Calculated properties

LaMo3(BO3)4 [R32] by r2SCAN+U → heat of formation -2.62 eV atom⁻¹
Ba3Rh7In2 [R-3m] by r²SCAN → Vzz at the In nucleus -19.7 ×10²¹ V/m², asymmetry parameter η of the In EFG tensor 0.00, absolute value of eQV_zz/h at the indium nucleus 368 MHz, max. NQR freq. (In) 61.3 MHz
P4132 Ta3Al2C(100) on Fm-3m LaSb(100) by r2SCAN+rVV10 → ideal work of separation 1.91 J/m^2, minimum interfacial distance 2.42 Å, contact potential difference Φ(Ta₃Al₂C) − Φ(LaSb) 0.170 eV
In₂GaPaBr₈ [#10] by r2SCAN+rVV10 → convex hull distance ΔE_hull 107 meV per atom, cohesive energy of the solid 3.32 eV atom⁻¹, theoretical density 4.38 g/cc, formation energy with SOC -1.074 eV atom⁻¹